According to r2SCAN meta-GGA, Sc₆C₂Bi₃ (I4/mmm, no. 139) has a volume-normalised absorption cross-section of a small spherical particle in water over 400–700 nm of 9.9 μm²/μm³ and a volume-normalised absorption cross-section of a small spherical particle in water over 700–1350 nm of 5.4 μm²/μm³.
According to r2SCAN meta-GGA, LiGd₂Ru (Fm3̄m, no. 225) has a volume-normalised absorption cross-section of a small spherical particle in water over 400–700 nm of 17 μm²/μm³ and a volume-normalised absorption cross-section of a small spherical particle in water over 700–1350 nm of 7.1 μm²/μm³.
At the r2SCAN meta-GGA level, Pt₂CuSn (Pmmn, no. 59) shows a volume-normalised absorption cross-section of a small spherical particle in water over 400–700 nm of 21 μm²/μm³ and a volume-normalised absorption cross-section of a small spherical particle in water over 700–1350 nm of 6.5 μm²/μm³.
According to r2SCAN meta-GGA, Pd₆GaAl₅ (Immm, no. 71) has a volume-normalised absorption cross-section of a small spherical particle in water over 400–700 nm of 35 μm²/μm³ and a volume-normalised absorption cross-section of a small spherical particle in water over 700–1350 nm of 1.0 μm²/μm³.
At the r2SCAN meta-GGA level, Co₃ZnIn₂ (P4/mmm, no. 123) shows a volume-normalised absorption cross-section of a small spherical particle in water over 400–700 nm of 15 μm²/μm³ and a volume-normalised absorption cross-section of a small spherical particle in water over 700–1350 nm of 5.0 μm²/μm³.
According to r2SCAN meta-GGA, Sc₃RuZn₈ (R3m, no. 160) has a volume-normalised absorption cross-section of a small spherical particle in water over 400–700 nm of 15 μm²/μm³ and a volume-normalised absorption cross-section of a small spherical particle in water over 700–1350 nm of 4.9 μm²/μm³.
According to r2SCAN meta-GGA, BiPd₂O₄ (P1̄, no. 2) has a volume-normalised absorption cross-section of a small spherical particle in water over 400–700 nm of 10 μm²/μm³ and a volume-normalised absorption cross-section of a small spherical particle in water over 700–1350 nm of 2.9 μm²/μm³.
At the r2SCAN meta-GGA level, CaLa₂Cu (P4mm, no. 99) shows a volume-normalised absorption cross-section of a small spherical particle in water over 400–700 nm of 24 μm²/μm³ and a volume-normalised absorption cross-section of a small spherical particle in water over 700–1350 nm of 4.7 μm²/μm³.
According to r2SCAN meta-GGA, Pt₂AuIn (Pmmm, no. 47) has a volume-normalised absorption cross-section of a small spherical particle in water over 400–700 nm of 18 μm²/μm³ and a volume-normalised absorption cross-section of a small spherical particle in water over 700–1350 nm of 5.3 μm²/μm³.
According to r2SCAN meta-GGA, TiNbFe₄ (F4̄3m, no. 216) has a volume-normalised absorption cross-section of a small spherical particle in water over 400–700 nm of 11 μm²/μm³ and a volume-normalised absorption cross-section of a small spherical particle in water over 700–1350 nm of 3.4 μm²/μm³.
At the r2SCAN meta-GGA level, BaRhIrAs₂ (I4̄m2, no. 119) shows a volume-normalised absorption cross-section of a small spherical particle in water over 400–700 nm of 16 μm²/μm³ and a volume-normalised absorption cross-section of a small spherical particle in water over 700–1350 nm of 9.1 μm²/μm³.
According to r2SCAN meta-GGA, ZrRuSn (P4/nmm, no. 129) has a volume-normalised absorption cross-section of a small spherical particle in water over 400–700 nm of 9.3 μm²/μm³ and a volume-normalised absorption cross-section of a small spherical particle in water over 700–1350 nm of 5.9 μm²/μm³.
At the r2SCAN meta-GGA level, AgS (P6₃/mmc, no. 194) shows a volume-normalised absorption cross-section of a small spherical particle in water over 400–700 nm of 8.2 μm²/μm³ and a volume-normalised absorption cross-section of a small spherical particle in water over 700–1350 nm of 23 μm²/μm³.
According to r2SCAN meta-GGA, Hf3Fe2Ru (P4/mmm) has a volume-normalised absorption cross-section of a small spherical particle in water over 400–700 nm of 9.9 μm²/μm³ and a volume-normalised absorption cross-section of a small spherical particle in water over 700–1350 nm of 4.9 μm²/μm³.
At the r2SCAN meta-GGA level, NiTeSe₃ (C2/m, no. 12) shows a volume-normalised absorption cross-section of a small spherical particle in water over 400–700 nm of 18 μm²/μm³ and a volume-normalised absorption cross-section of a small spherical particle in water over 700–1350 nm of 4.7 μm²/μm³.
At the r2SCAN meta-GGA level, Ca₂Au₃Ga₄Sb (P4̄m2, no. 115) shows a volume-normalised absorption cross-section of a small spherical particle in water over 400–700 nm of 16 μm²/μm³ and a volume-normalised absorption cross-section of a small spherical particle in water over 700–1350 nm of 5.4 μm²/μm³.